Calculated properties

At the r²SCAN level, NbMoAs4 (P2/m) shows a cell volume per atom of 18 Å³ per atom.
At the r²SCAN level, Hf5Ir3 (P63/mcm) shows a cell volume per atom of 19 Å³ per atom.